Computed values

compound, theory, energy from the start [eV]
"Si: silicon with 4 H added, structure 7be856", r2SCAN, -0.16